{"compound": "francium yttrium copper sulfide (FrY2CuS4)", "space_group": "Cmcm", "method": "r2SCAN shifted to the HSE06 gap", "calculated blueshift of the absorption onset from the bandgap [eV]": 1.36, "threshold energy for direct absorption of 10 per micrometer [eV]": 3.52, "direct optical absorption coefficient α at λ = 589 nm [per μm]": 0.40, "η_max of an ideal 0.5 μm thick solar cell (direct transitions only) [%]": 9.8}
{"compound": "YMgIn intermetallic", "space_group": "P-62m", "method": "r2SCAN", "first-neighbor distance r(Mg–In) [Å]": 2.92, "first-neighbor distance r(Y–In) [Å]": 3.23}
{"compound": "C13H19NO5", "space_group": "P2_1", "method": "r2SCAN+rVV10 shifted to the HSE06 gap", "threshold energy for direct absorption of 1 per micrometer [eV]": 5.87, "calculated blueshift of the absorption onset from the bandgap [eV]": 0.03, "threshold energy for direct absorption of 10 per micrometer [eV]": 6.31, "direct optical absorption coefficient α at λ = 589 nm [per μm]": 0.00, "η_max of an ideal 0.5 μm thick solar cell (direct transitions only) [%]": 0.0}
{"compound": "indium copper bismuth antimonide (In2Cu2BiSb)", "space_group": "P-4m2", "method": "PBEsol", "volume [Å^3/atom]": 22.3}
{"compound": "NbMn4Mg", "space_group": "F-43m", "method": "rSCAN", "remark": "doubtful: it includes the strain energy of another functional's geometry", "formation energy per atom [eV atom⁻¹]": 0.12}
{"compound": "Cu2SSe2Zr", "space_group": "C2/m", "method": "r2SCAN with spin–orbit coupling", "remark": "The undoped crystal's own electrons and holes change the coefficient by 10 μV/K or more up to 10¹⁸ per cm³ at 600 K and up to 10¹⁹ at 900 K, and the second set's often at heavier doping and lower temperature too. Those values hang on the gap, and on giving electrons and holes the same relaxation time. r2SCAN usually makes a gap too narrow", "thermopower S (undoped, T = 300 K) [μV K⁻¹]": 132, "thermopower S (undoped, T = 600 K) [μV K⁻¹]": -48, "thermopower S (undoped, T = 900 K) [μV K⁻¹]": -63}
{"compound": "ZnGaAlO4", "space_group": "Imma", "system": "(001) surface, ending in half a plane of Zn over Al2O4, from the bulk band edges", "method": "HSE06", "surface electron affinity [eV]": 2.43}
{"compound": "sodium strontium tantalum oxide (NaSr3TaO6)", "space_group": "R-3c", "method": "HSE06", "ε_∞": 3.46, "refractive index (RI)": 1.86, "birefringence δ": 0.039, "reflectance in the transparent region below the gap": 0.090, "electronic polarisability [Å³ per formula unit]": 17.2}
{"compound": "GeLaS3", "space_group": "P2_1/c", "method": "r2SCAN", "r2SCAN band gap before spin-orbit correction [eV]": 2.31}
{"compound": "Sr4Ag2Au5", "space_group": "P2/m", "method": "r2SCAN", "spectral reflectance R(λ) at 450 nm [%]": 50, "spectral reflectance R(λ) at 550 nm [%]": 52, "spectral reflectance R(λ) at 633 nm [%]": 49, "spectral reflectance R(λ) at 650 nm [%]": 48}
{"compound": "zinc beryllium telluride (Zn2BeTe3)", "space_group": "Cmc2_1", "system": "temperature: 300", "method": "Boltzmann equation in r2SCAN", "lattice thermal conductivity (κ_xx + κ_yy + κ_zz)/3 at 300 K in r2SCAN [W/m·K]": 13.7, "minimum principal component of κ_ph(300 K) from the BTE at the r²SCAN level [W/m·K]": 13.45, "κ_ph anisotropy ratio (max/min, 300 K, r2SCAN-BTE)": 1.05, "r2SCAN BTE mode-averaged phonon linewidth normalized by frequency at 300 K [%]": 0.65, "Wigner coherence term as a fraction of the total lattice thermal conductivity at 300 K (r2SCAN, Boltzmann transport) [%]": 0.58}
{"compound": "HgPb2SeSnTe3", "space_group": "Pm", "method": "PBEsol", "volume [Å^3/atom]": 30.8}